Computed values

[QSGW with the vertex] Cu2TiSe3 in C2/m: band gap by QSGW with the vertex = 0.76 eV, least direct gap by QSGW with the vertex = 0.99 eV